Calculated properties

HfLa2O6Pb in P4/mmm; MACE-MPA-0 (machine-learned potential); unit cell volume: 155.7 Å³; number of atoms in the cell: 10
Al5Co9Sc2Ti3 in R3m; GGA-PBE; unit cell volume (hexagonal axes): 751.3 Å³; number of formula units Z: 3
N2OTi2 in Cmc21; DFT-LDA; unit cell volume (20 atoms): 317.8 Å³
CsLaSe2 in R-3m; r²SCAN; unit cell volume (hexagonal axes, 12 atoms): 438.0 Å³
AlNb4 in Fmmm; r²SCAN; unit cell volume: 350.4 Å³; number of atoms in the cell: 20; volume per atom: 17.52 Å³
SrCu2In5 in C2/m; HSE03; unit cell volume (Z = 2): 374.4 Å³
CNb2Sn MAX phase in P63/mmc; r²SCAN; unit cell volume: 127.4 Å³; number of atoms in the cell: 8; volume per atom: 15.92 Å³
ordered IrPdGe0.75Si1.25 in Pm; GGA-PBEsol; unit cell volume: 236.8 Å³; number of atoms in the cell: 16